r2SCAN predicts that Rb3ZnB5O10 in P21/c has an energy of formation of -2.44 eV per atom.
r2SCAN gives CeCuGe2 in Cmcm an energy of formation of -0.62 eV per atom.